Calculated properties

1. monolayer GaTe on NiAl(110): r2SCAN+rVV10 rigid work of separation 0.518 J m-2, height of the monolayer above the substrate surface 2.729 Å, work function Φ of the contact 4.880 eV, vacuum level change (sheet-covered minus bare surface) -0.882 eV
2. Nb(100)/monolayer InSe: r2SCAN+rVV10 (remark: the sheet didn't stay whole) rigid work of separation 4.71 J m-2, work function Φ of the contact 3.62 eV, vacuum level change (sheet-covered minus bare surface) 1.49 eV